ThTl₂Cl₆ (Fm-3m, No. 225) / r2SCAN meta-GGA / crystallographic density Dx: 4.99 g/cc / formation energy ΔEcp relative to the most competing phases: 19 meV atom⁻¹ / cohesive energy (E_coh): 3.89 eV atom⁻¹
MgZn(SeCN)4 (R3) / HSE06 hybrid DFT / computed band gap: 2.9 eV
Mg₄BaB₅ (P4/mmm, No. 123) / r2SCAN meta-GGA / crystallographic density Dx: 2.96 g/cc / formation energy ΔEcp relative to the most competing phases: 42 meV atom⁻¹ / cohesive energy (E_coh): 4.25 eV atom⁻¹ / DOS at the Fermi level: 0.20 per eV per atom
ThLaB₄C₄ (P4/m, No. 83) / r2SCAN meta-GGA / crystallographic density Dx: 6.76 g/cc / formation energy ΔEcp relative to the most competing phases: 11 meV atom⁻¹ / cohesive energy (E_coh): 7.00 eV atom⁻¹ / DOS at the Fermi level: 0.25 per eV per atom